r2SCAN run on SrZnGa2Ge (space group Imm2) finished: formation energy relative to the convex hull = 22 meV atom⁻¹, E_coh = 2.99 eV per atom, electronic density of states at the Fermi level N(E_F) = 0.20 per eV per atom, unenhanced Sommerfeld coefficient γ = 2.30 mJ/(mol K²), density ρ = 5.87 g/cm3
r2SCAN run on Sr3Ag2In3 (space group Cmcm) finished: formation energy relative to the convex hull = 37 meV atom⁻¹, E_coh = 2.74 eV per atom, electronic density of states at the Fermi level N(E_F) = 0.66 per eV per atom, unenhanced Sommerfeld coefficient γ = 12.40 mJ/(mol K²), density ρ = 5.78 g/cm3
r2SCAN run on YCuOSe (space group P4/nmm) finished: 50 K vibrational entropy = 16.8 J/(mol K), 100 K vibrational entropy = 47.6 J/(mol K), 200 K vibrational entropy = 95.6 J/(mol K), 298 K vibrational entropy = 129.6 J/(mol K), 600 K vibrational entropy = 195.2 J/(mol K), 1000 K vibrational entropy = 244.8 J/(mol K)
r2SCAN run on W64Nb36 glass (at.%) (remark: a learned potential made the glass; some cells are partly ordered) finished: lattice vibrational entropy at 300 K = 4.41 k_B per atom, ZPE = 27.1 meV atom⁻¹
r2SCAN run on Y3Au2In3 (space group P-62m) finished: formation energy relative to the convex hull = 17 meV atom⁻¹, E_coh = 4.09 eV per atom, electronic density of states at the Fermi level N(E_F) = 0.44 per eV per atom, unenhanced Sommerfeld coefficient γ = 8.32 mJ/(mol K²), density ρ = 8.60 g/cm3, formation energy with SOC = -0.813 eV per atom
r2SCAN+U run on Cs2MnF6 (space group Fm-3m) finished: 50 K vibrational entropy = 52.2 J/(mol K), 100 K vibrational entropy = 117.0 J/(mol K), 200 K vibrational entropy = 213.3 J/(mol K), 298 K vibrational entropy = 284.4 J/(mol K), 600 K vibrational entropy = 427.5 J/(mol K), 1000 K vibrational entropy = 539.1 J/(mol K)
r2SCAN run on Li4Ba3As4 (space group Immm) finished: isochoric molar heat capacity at 50 K = 94 J/(mol K), isochoric molar heat capacity at 100 K = 174 J/(mol K), isochoric molar heat capacity at 200 K = 236 J/(mol K), isochoric molar heat capacity at 298 K = 256 J/(mol K), isochoric molar heat capacity at 600 K = 270 J/(mol K), isochoric molar heat capacity at 1000 K = 273 J/(mol K)
r2SCAN+rVV10 run on Ba2SrGaO (space group P4/mmm) finished: formation energy relative to the convex hull = 70 meV atom⁻¹, E_coh = 3.81 eV per atom, electronic density of states at the Fermi level N(E_F) = 0.33 per eV per atom, unenhanced Sommerfeld coefficient γ = 3.90 mJ/(mol K²), density ρ = 4.98 g/cm3